When PtMgTeO₆ (space group P4₂nm, no. 102) is calculated with HSE, the conventional cell volume is 193.5 Å³ and the number of atoms in the cell is 18.
We ran r²SCAN on InAu₂Sr₃ (space group P4/mmm, no. 123) and found that its unit-cell volume is 176.8 Å³ and its number of atoms in the cell is 6.
When GaIn₃N₄ (space group P3m1, no. 156) is calculated with PET-OMat-S (machine-learned potential), the unit-cell volume is 120.2 Å³ and the number of atoms in the cell is 8.
We ran optB88-vdW on D019 SnTi₃ (space group P6₃/mmc, no. 194) and found that its volume of the conventional unit cell (Z = 2) is 143.7 Å³.
We ran PET-MAD-S 1.6 (machine-learned potential) on AlPt₃ (space group Pm3̄m, no. 221) and found that its cell volume V (Z = 1) is 59.20 Å³ and its volume per atom is 14.80 Å³.
When VTaK₂O₆ (space group P4mm, no. 99) is calculated with GGA-PBE, the unit cell volume is 149.3 Å³ and the number of formula units Z is 1.
We ran r²SCAN on BeI2 (space group Fdd2) and found that its unit-cell volume is 2722 Å³, its number of formula units Z is 24 and its volume per atom is 37.81 Å³.
We ran AM05 on CaPt2AlSi (space group P4/nmm) and found that its cell volume is 176.2 Å³ and its number of formula units Z is 2.
When AuAg3 (space group Cmcm) is calculated with GGA-PBEsol, the unit cell volume is 269.4 Å³ and the number of atoms in the cell is 16.
We ran r²SCAN on B1 BeSe and found that its unit cell volume is 119.0 Å³ and its number of formula units Z is 4.
When GaAlCa₂N₂ (space group Pmma, no. 51) is calculated with PET-MAD-S 1.6 (machine-learned potential), the unit cell volume is 191.3 Å³ and the number of atoms in the cell is 12.
When Bi₂PdCo₂ (space group I4/mmm, no. 139) is calculated with r²SCAN, the unit-cell volume (Z = 2) is 190.2 Å³.